DFT results

r2SCAN meta-GGA run on MnAlCm3S7 (P63) finished: E_above_hull = 0.0 meV/atom, cohesive energy (E_coh) = 5.12 eV/atom, density = 6.71 g cm⁻³, total magnetic moment = 0.00 μB per formula unit, energy of formation including the spin-orbit interaction = -1.868 eV/atom
r2SCAN+rVV10 run on LiAg2BrCl2 (Cmc21) finished: E_above_hull = 82 meV/atom, cohesive energy (E_coh) = 3.01 eV/atom, density = 4.36 g cm⁻³
r2SCAN meta-GGA run on K3Y2RhO6 (C2/m) finished: E_above_hull = 60 meV/atom, cohesive energy (E_coh) = 5.15 eV/atom, density = 4.63 g cm⁻³
r2SCAN meta-GGA run on ZnMoO4 (C2/m) finished: E_above_hull = 14 meV/atom, cohesive energy (E_coh) = 5.05 eV/atom, density = 4.66 g cm⁻³; vs experiment: ZnMoO4 (P-1): density = 4.34 g/cm³
r2SCAN+rVV10 run on C16H13N3O5S (P-1) finished: E_above_hull = 313 meV/atom, cohesive energy (E_coh) = 5.06 eV/atom, density = 1.65 g cm⁻³
r2SCAN+rVV10 run on Fr2CoMnS4 (Fddd) finished: E_above_hull = 0.0 meV/atom, density = 4.86 g cm⁻³, energy of formation including the spin-orbit interaction = -1.025 eV/atom
r2SCAN+U run on Rb3U2NpO9 (P-3m1) finished: E_above_hull = 24 meV/atom, density = 7.60 g cm⁻³
r2SCAN meta-GGA run on CsHgF4 (C2/c) finished: E_above_hull = 0.0 meV/atom, cohesive energy (E_coh) = 2.70 eV/atom, density = 5.71 g cm⁻³, energy of formation including the spin-orbit interaction = -1.936 eV/atom